DFT results

DFT-HSE06 predicts that SrCaMgPAs (Cmc21) has a longest distance from Mg to its first shell of neighbours of 2.751 Å.